Crystal & Symmetry & Case & Theory & Remark & Result \\
\hline
Ba2MgIr2Ga & Ibam & 193Ir Mössbauer spectrum & r2SCAN & - & chemical isomer shift of Ir relative to iridium metal 1.52 mm/s \\
La₈MgAl₇O₂₄ & Pm3̄m & - & r2SCAN & has imaginary modes; without LO-TO splitting & maximum zone-center phonon frequency (no LO-TO splitting) 778 cm^-1 \\
YFeNiP₂ & I4̄m2 & - & r2SCAN & - & absorptive part of the interband relative permittivity at 0.5 eV 15; absorptive part of the interband relative permittivity at 0.75 eV 24; absorptive part of the interband relative permittivity at 1 eV 29; absorptive part of the interband relative permittivity at 1.25 eV 25; absorptive part of the interband relative permittivity at 1.5 eV 21; absorptive part of the interband relative permittivity at 2 eV 14 \\
InGa₅Te₄S₂ & Cm & sheet, 2-layer & HSE06+D3(BJ) & - & m_e* 0.31 m₀ \\
ScTi₂Ru & Immm & - & r2SCAN & - & absorptive part of the interband relative permittivity at 3 eV 16; absorptive part of the interband relative permittivity at 5 eV 11 \\
GaOF & P4₁2₁2 & - & optB86b-vdW & - & magnetic moment per atom 0.00 μ_B/atom \\
YScTi₂V₂Ir₄ & C222 & - & r2SCAN+SOC & - & calculated energy band gap 0.00 eV \\
Ni₂CrTi₃(PO₄)₆ & R3 & at 600 kelvin & r2SCAN+U & - & wavenumber below which vibrational modes carry 50% of the heat current 60 cm^-1; wavenumber below which vibrational modes carry 90% of the heat current 197 cm^-1 \\